Task: estimate the r2SCAN meta-GGA result for Ba2RhPt3Sn4 (P-4m2).
Answer: nearest neighbours (Pt–Sn) 2.68 Å, nearest neighbours (Rh–Sn) 2.68 Å and nearest neighbours (Ba–Rh) 3.54 Å

Q: What does r2SCAN meta-GGA give for Sr2Mn3Bi2O2 (I4/mmm)?
A: The nearest neighbours (Mn–O) is 2.13 Å, the nearest neighbours (Sr–O) is 2.66 Å and the nearest neighbours (Mn–Bi) is 2.80 Å.

Q: What does r²SCAN+U give for Ca2CrTaO6 (I4/m)?
A: The nearest neighbours (Cr–O) is 1.96 Å, the nearest neighbours (Ta–O) is 1.97 Å and the nearest neighbours (Ca–O) is 2.44 Å.

Task: estimate the r²SCAN+rVV10 result for Cs2CeI4Cl2 (C2/m).
Answer: nearest neighbours (Ce–Cl) 2.59 Å, nearest neighbours (Ce–I) 3.03 Å and nearest neighbours (Cs–Cl) 3.51 Å

Q: What does r2SCAN meta-GGA give for Mg6CuIn2 (P-62m)?
A: The nearest neighbours (Mg–Cu) is 2.65 Å and the nearest neighbours (Mg–In) is 3.03 Å.

Task: estimate the r2SCAN meta-GGA result for tungsten mononitride (Pm-3m).
Answer: nearest neighbours (W–N) 2.05 Å

Task: estimate the r²SCAN+rVV10 result for Cs2Sb2Se5 (P-1).
Answer: nearest neighbours (Se–Se) 2.41 Å, nearest neighbours (Sb–Se) 2.57 Å and nearest neighbours (Cs–Se) 3.55 Å

Q: What does r²SCAN+rVV10 give for Rb3AgS2 (Ibam)?
A: The nearest neighbours (Ag–S) is 2.39 Å and the nearest neighbours (Rb–S) is 3.18 Å.

Q: What does r2SCAN meta-GGA give for Na2BaHgF8 (P2/m)?
A: The nearest neighbours (Hg–F) is 2.09 Å, the nearest neighbours (Na–F) is 2.37 Å and the nearest neighbours (Ba–F) is 2.56 Å.

Q: What does r²SCAN+rVV10 give for Cr2(NH3)6(NH2)3I3 (P63/mmc)?
A: The nearest neighbours (N–H) is 1.02 Å, the nearest neighbours (Cr–N) is 2.02 Å and the nearest neighbours (H–I) is 2.79 Å.

Task: estimate the r2SCAN meta-GGA result for Rb5ErMo4O16 (P2/c).
Answer: nearest neighbours (Mo–O) 1.74 Å, nearest neighbours (Er–O) 2.21 Å and nearest neighbours (Rb–O) 2.74 Å

Task: estimate the r2SCAN meta-GGA result for ordered K0.5Na0.5TlO (Cm).
Answer: nearest neighbours (Na–O) 2.35 Å, nearest neighbours (Tl–O) 2.35 Å and nearest neighbours (K–O) 2.64 Å